With r2SCAN+U, we obtain for Ir₂Ni₂₉O₃₂ (R3̄m, no. 166) a unit-cell volume (hexagonal axes, Z = 3) of 1775 Å³.
Calculations on Mg₃F₂Br₄ (I4/mmm, no. 139) with DFT-PBE yield a unit cell volume of 470.4 Å³ and a number of atoms in the cell of 18.
With DFT-PBEsol, we obtain for Zn₆NAsBi₂ (Fm3̄m, no. 225) a cell volume (40 atoms) of 744.1 Å³.
With DFT-r2SCAN, we obtain for γ-AlTi (P4/mmm, no. 123) a cell volume of 32.10 Å³ and a number of formula units Z of 1.
With DFT-r2SCAN, we obtain for PtAg4 (I4/m) a cell volume of 167.7 Å³ and a number of formula units Z of 2.
Calculations on NiCu₃ (R3̄m, no. 166) with HSE12s yield a cell volume (hexagonal axes, 12 atoms) of 139.9 Å³.
Calculations on B2 ScPt (Pm-3m) with DFT (LDA) yield a volume of the conventional unit cell of 33.55 Å³ and a number of formula units Z of 1.
With r2SCAN+rVV10, we obtain for BiO₄I (Pca2₁, no. 29) a volume of the unit cell (Z = 4) of 353.0 Å³ and a volume per atom of 14.71 Å³.